| crystal | symmetry | method | result |
|---|---|---|---|
| tetragonal PaI4F | I4/m | r²SCAN+rVV10 shifted to the HSE06 gap | refractive index perpendicular to the c axis at 589 nm 2.53; refractive index for 589 nm light polarised parallel to the c-axis 1.87 |
| BaCoO3 | C2 | r²SCAN+U shifted to the HSE06 gap | n_b(589 nm) 3.00; real part of the refractive index at 589 nm with the electric field 6° off the a axis 3.01; refractive index at 589 nm nearly normal to the ab plane 3.14 |
| P11H3 | Cm | r²SCAN+rVV10 shifted to the HSE06 gap | real part of the refractive index at 589 nm with the electric field 26° off the a axis 2.83; n_b(589 nm) 3.07; 589 nm refractive index for polarization 55° off the c-axis 3.09 |
| orthorhombic CdCrO4 | Cmcm | r²SCAN shifted to the HSE06 gap | refractive index along the a axis at 589 nm 2.21; n_b(589 nm) 2.18; refractive index for 589 nm light polarised parallel to the c-axis 2.19 |
| rhombohedral CoCrO3 | R-3 | r²SCAN+U shifted to the HSE06 gap | refractive index perpendicular to the c axis at 589 nm 2.57; refractive index for 589 nm light polarised parallel to the c-axis 2.62 |
| tetragonal RbTl2ZnBr5 | I4/mcm | r²SCAN shifted to the HSE06 gap + SOC | refractive index perpendicular to the c axis at 589 nm 2.17; refractive index for 589 nm light polarised parallel to the c-axis 2.11 |
| monoclinic As5Te7I | Cm | r²SCAN+rVV10 shifted to the HSE06 gap | n_b(589 nm) 5.30; refractive index at 589 nm nearly normal to the ab plane 5.27; real part of the refractive index at 589 nm with the electric field 6° off the a axis 5.20 |
| tetragonal In2SiClF5 | I4mm | r²SCAN shifted to the HSE06 gap | refractive index perpendicular to the c axis at 589 nm 1.87; refractive index for 589 nm light polarised parallel to the c-axis 1.84 |